Calculated properties

| Compound | Space group | Method | Result |
|---|---|---|---|
| Mo2 Se7 Sr3 | I4/mmm, No. 139 | GAM | cell volume V 673.4 Å³; number of formula units Z 2 |
| GeMoSe5 | P-1 | r2SCAN+rVV10 | cell volume V (56 atoms) 1485 Å³; volume per atom 26.52 Å³ |
| Pd5Pt4 | C2/m | PET-OMAD-S (machine-learned potential) | unit cell volume 264.3 Å³; number of atoms in the cell 18 |
| MnNiAl2 | I4/mmm | DFT (r2SCAN) | unit cell volume (Z = 2) 101.9 Å³ |
| Re6CoPd | P-6m2 | DFT (r2SCAN) | volume of the conventional unit cell (8 atoms) 112.3 Å³ |
| orthorhombic lanthanum orthoborate | - | r2SCAN+rVV10 | volume of the conventional unit cell 244.4 Å³; number of formula units Z 4 |
| As3 N3 Ti2 V4 | C2/c, No. 15 | DFT (r2SCAN) | conventional cell volume 585.1 Å³; number of atoms in the cell 48; volume per atom 12.19 Å³ |
| In4 Pb1 Sr1 Te2 | Cmcm, No. 63 | r2SCAN+rVV10 | unit cell volume 995.8 Å³; number of formula units Z 4 |
| C16H18O2 | C2/c | r2SCAN+rVV10 | unit cell volume 1274 Å³; number of atoms in the cell 144 |
| Co1 Mn1 Rh1 S4 | Imma, No. 74 | DFT (r2SCAN) | volume of the conventional unit cell (Z = 4) 475.4 Å³ |
| Ni1 Si4 Ti4 | Pnma, No. 62 | DFT (r2SCAN) | volume of the conventional unit cell 1005 Å³; number of formula units Z 8; volume per atom 13.96 Å³ |
| Ge1 Ti1 Y1 | P4/nmm, No. 129 | DFT (PBEsol) | unit cell volume (6 atoms) 122.0 Å³; volume per atom 20.34 Å³ |